First-principles data

Task: estimate the MACE-MPA-0 (machine-learned potential) result for Zr4SnC2Sb (space group P-6m2).
Answer: lowest zone-center optical phonon frequency (negative if imaginary) 70.09 cm^-1

Q: What does r2SCAN meta-GGA give for Ba21Ge2O5 (space group Fd-3m)?
A: The average volume per atom is 42.6 A^3/atom.

Q: What does r2SCAN meta-GGA give for Tb5ZrN6(10-1) surface (space group C2/m)?
A: The work function φ is 2.00 eV.

Q: What does PBEsol+DMFT give for CaCuO2 (space group Cmmm) (-1.5% biaxial strain in the (010) plane)?
A: The largest local d moment surviving at long times in the paramagnet is 0.775 Bohr magnetons and the maximum short-time (τ = 0) d-shell moment is 0.913 Bohr magnetons.

Task: estimate the HSE06 + SOC result for mobile electrons in potassium tetrahydridozincate (space group Pnma).
Answer: thermoelectric power at 600 K and a carrier density of 1e+18 cm⁻³ -661 μV/K, thermoelectric power at 600 K and a carrier density of 1e+19 cm⁻³ -463 μV/K, thermoelectric power at 600 K and a carrier density of 1e+20 cm⁻³ -267 μV/K and thermoelectric power at 600 K and a carrier density of 1e+21 cm⁻³ -93 μV/K

Task: estimate the HISS result for GaAlNAs(100) surface (space group Pmn2_1) (5.2 Å thick).
Answer: VBM depth below vacuum 5.77 eV

Q: What does r2SCAN+rVV10 give for AgAlCl5 (space group C2/c) (at 300 K)?
A: The median group velocity of heat-carrying phonons along the direction of lowest thermal conductivity is 1.2 km s⁻¹ and the median relaxation time τ of the heat carriers in the most thermally resistive direction is 2.5 ps.

Task: estimate the r2SCAN meta-GGA result for Zn3BeTe4(102) surface (space group I-42m).
Answer: VBM depth below vacuum 5.46 eV

Task: estimate the r2SCAN meta-GGA result for BaPt3Ge2 (space group C2/m).
Answer: formation enthalpy -0.70 eV/atom

Q: What does r2SCAN meta-GGA give for Ca3Ni2Ga4 (space group C2/m)?
A: The C11 is 104 GPa, the C12 is 35.7 GPa, the C13 is 29.9 GPa, the C22 is 145 GPa, the C23 is 42.8 GPa and the C33 is 107 GPa.

Q: What does r2SCAN+rVV10 give for Na3LaY2Te6 (space group C2/m)?
A: The C46 is 6.2 GPa.

Task: estimate the DFT (PBEsol) result for CoPt4Cu3 (space group P3m1).
Answer: average volume per atom 13.4 A^3/atom